Simulation summary

| Crystal | Symmetry | Functional | Effective mass of holes in the c direction [m₀] | Effective mass of holes in the b direction [m₀] |
|---|---|---|---|---|
| Ba2NiF6 | Cmce | r²SCAN+U | 19 | 20 |